Formula & Symmetry & Method & Result \\
\hline
Dy2MgTiO6 & P2_1/c & HSE & conventional cell volume (20 atoms) 224.0 Å³; volume per atom 11.20 Å³ \\
BaAl2TiO6 & P4/mmm & r²SCAN & conventional cell volume 102.7 Å³; number of atoms in the cell 10; volume per atom 10.27 Å³ \\
Ta5VMo4 & P4/mmm & GGA-PBEsol & conventional cell volume 161.4 Å³; number of atoms in the cell 10; volume per atom 16.14 Å³ \\
LaRuSi3 & Fmm2 & PET-OMat-S (machine-learned potential) & conventional cell volume (Z = 4) 365.7 Å³ \\
La4Ni8AgAuSb6 & I-42m & GGA-PBEsol & conventional cell volume 767.6 Å³; number of atoms in the cell 40; volume per atom 19.19 Å³ \\
Mg3PtSi3Ge2 & P-62m & r²SCAN+rVV10 & conventional cell volume (Z = 1) 152.6 Å³ \\
Cd2V2O7 & C2/m & r²SCAN+rVV10 & conventional cell volume (Z = 2) 305.1 Å³ \\
CaIrAl6 & P4/mmm & GGA-PBEsol & conventional cell volume (8 atoms) 153.2 Å³ \\
ordered KSe0.25S0.75 & P3m1 & GGA-PBEsol & conventional cell volume (8 atoms) 240.6 Å³ \\
Ba2YHO3 & P4/nmm & r²SCAN & conventional cell volume 265.0 Å³; number of atoms in the cell 14 \\
NbAs & P-6m2 & r²SCAN & conventional cell volume 35.20 Å³; number of formula units Z 1 \\
ordered Hg0.25Mg0.75Te & P-43m & LAK & conventional cell volume 283.1 Å³; number of atoms in the cell 8 \\